Hg₃ZnS₄ (mercury zinc sulfide) (space group Amm2, no. 38) was studied in MACE-MPA-0 (machine-learned potential), where its unit cell volume equals 403.6 Å³, its number of atoms in the cell equals 16 and its volume per atom equals 25.22 Å³.
Within GGA-PBEsol, Pt₂Ti₃Si₄ (platinum titanium silicide) (space group P3m1, no. 156) is found to have a volume of the conventional unit cell (Z = 1) of 145.0 Å³ and a volume per atom of 16.11 Å³.